Simulation summary

Task: estimate the vdW-DF3-opt1 result for Nb₃Au₂ [I4/mmm].
Answer: DOS within ~0.4 eV of EF 0.661 states/eV per atom

Task: estimate the r2SCAN+rVV10 result for GeP₃ [R3̄m].
Answer: largest phonon frequency in the Brillouin zone 435 cm⁻¹, ⟨ωph⟩ 248 cm⁻¹, TD derived from the average phonon frequency 476 K, largest gap in the phonon spectrum 50 cm⁻¹, ZPVE 46.1 meV atom⁻¹ and specific heat capacity at constant volume cV (T = 298 K) 0.526 kJ/(kg K)

Q: What does r2SCAN for the defects, against the other code's G0W0 band edges give for Ca₁₀Si₃O₁₂(SO₄)₃F₂ [P6̄]?
A: The p-type Fermi-level pinning energy relative to the G₀W₀ valence band maximum is 2.77 eV and the n-type Fermi-level limit below the G₀W₀ conduction band edge is 3.55 eV.

Q: What does r2SCAN with HSE06 band edges give for a Zr dopant on a La site (ZrLa) in triclinic La₂W₂O₉ (on the 2i (0.34, 0.85, 0.74) site) (remark: further charges may be stable)?
A: The emission FWHM at 300 K for hole capture in charge state 0 is 0.66 eV.